First-principles data

According to HSE06, a missing Cd atom in Cd2TeSe (space group I-42d, tetragonal) has a (+2/0) transition level above the valence band of 0.36 eV, a (+2/0) transition level below the conduction band of 1.11 eV, a (0/-2) transition level above the valence band of 0.79 eV and a (0/-2) transition level below the conduction band of 0.68 eV. At the DD-RSH-CAM level, a substitutional F impurity at the S site in Zn3P2S8 (space group P-4n2, tetragonal) (atomic position 8i: 0.03, 0.24, 0.37) shows a (+1/-1) transition level above the valence band of 2.44 eV and a (+1/-1) transition level below the conduction band of 1.62 eV.